{"formula": "Mg2 Mo1 O5", "sg": "No. 63", "xc": "r²SCAN+D3(BJ)-ATM", "formation energy [eV per atom]": -2.53}
{"formula": "EuNiGeH2", "sg": "P63/mmc", "xc": "r2SCAN", "formation energy [eV per atom]": -0.55}
{"formula": "Nb8Si", "sg": "C2/m", "xc": "r2SCAN", "formation energy [eV per atom]": -0.22}
{"formula": "Be1 Cd3 Se2 Te2", "sg": "No. 5", "xc": "TM", "formation energy [eV per atom]": -0.44}
{"formula": "Cr2 Er1 Si2", "sg": "No. 139", "xc": "r2SCAN", "formation energy [eV per atom]": -0.56}
{"formula": "In1 O6 V2", "sg": "No. 8", "xc": "HSE06", "formation energy [eV per atom]": -2.26}
{"formula": "Ag1 Ti4 Zn5", "sg": "No. 123", "xc": "r2SCAN", "formation energy [eV per atom]": -0.22}
{"formula": "Bi1 Cu2 V1", "sg": "No. 147", "xc": "r²SCAN+rVV10", "formation energy [eV per atom]": 0.03}
{"formula": "Ce2 Li3 Pa1 S6", "sg": "No. 12", "xc": "r2SCAN", "formation energy [eV per atom]": -1.91}
{"formula": "Mo1 Ni3", "sg": "No. 166", "xc": "HSE06", "remark": "doubtful: the cell isn't fully relaxed", "formation energy [eV per atom]": 0.17}
{"formula": "Ag1 Cd1 Cu1 Ge1 Se4", "sg": "No. 82", "xc": "r2SCAN", "formation energy [eV per atom]": -0.39}
{"formula": "Cs4GaAlSb4", "sg": "Pnma", "xc": "r2SCAN", "formation energy [eV per atom]": -0.58}
{"formula": "Cd1 Hg1 P2 Ru4", "sg": "No. 38", "case": "superlattice with a 1 + 1 repeat", "xc": "PET-OMat-S (machine-learned potential)", "formation energy [eV per atom]": -0.20}
{"formula": "As1 Pd2 Te3", "sg": "No. 164", "xc": "PBEsol", "formation energy [eV per atom]": -0.29}
{"formula": "Ag1 Au5 Ge1", "sg": "No. 123", "xc": "r2SCAN", "formation energy [eV per atom]": 0.02}
{"formula": "Ce1 Pd2 Si1", "sg": "No. 62", "xc": "r2SCAN", "formation energy [eV per atom]": -0.91}